ZrNbGe2Sb2 (P4mm), -3% biaxial strain in the (001) plane / HSE06 / lowest optical phonon at the zone centre (negative if imaginary): 112.8 cm⁻¹
NiCu6Zn (P4/mmm) / PBEsol / lowest optical phonon at the zone centre (negative if imaginary): 122.0 cm⁻¹ / resistivity from phonons at 300 K (in the basal plane): 4.166 μΩ cm / resistivity from phonons at 300 K (along c): 3.501 μΩ cm / electron-phonon coupling constant λ: 0.137 / electrons' mean free path at 300 K: 24.04 nm
Zr2SSeTe2 (P3m1) / HSE06+D3(BJ) / lowest optical phonon at the zone centre (negative if imaginary): 33.02 cm⁻¹
TiNiCuAl (F-43m), +1% biaxial strain in the (001) plane, other dimensions held / HSE06 / lowest optical phonon at the zone centre (negative if imaginary): 123.5 cm⁻¹
EuAgSF (P4/nmm) / HSE06 / lowest optical phonon at the zone centre (negative if imaginary): 38.46 cm⁻¹
In2Al2SbAs3 (Cm) / PBEsol / lowest optical phonon at the zone centre (negative if imaginary): 42.34 cm⁻¹
Hf2IrCo3 (R-3m) / HSE06 (remark: doubtful: the cells may be in different spin or electronic states, so their differences needn't come from the stated change) / lowest optical phonon at the zone centre (negative if imaginary): 66.06 cm⁻¹
Ga4Te3Se (Pm), +4.5% shear strain between [100] and [010] / rVV10 / lowest optical phonon at the zone centre (negative if imaginary): 44.64 cm⁻¹
arsenic selenide (As2Se3) (P-3m1), +2.4% biaxial strain in the (0001) plane / r2SCAN+D3(BJ) / lowest optical phonon at the zone centre (negative if imaginary): -47.63 cm⁻¹
Ta3NbCr2 (P4/mmm), on the lattice of Ta3NbMo2 / SevenNet-0 (machine-learned potential) / lowest optical phonon at the zone centre (negative if imaginary): 51.71 cm⁻¹
Ga2AlBP4 (P3m1), +3% biaxial strain in the (10-10) plane / PBEsol / lowest optical phonon at the zone centre (negative if imaginary): 70.50 cm⁻¹
BeZnGe2As4 (I-4) / r2SCAN / lowest optical phonon at the zone centre (negative if imaginary): 90.49 cm⁻¹